Computed values

Li2BaSiTe4 [No. 121] by r²SCAN → theoretical density 4.48 g/cm^3, E_hull (compound itself excluded from the hull) -25 meV/atom, cohesive energy of the solid 3.42 eV per atom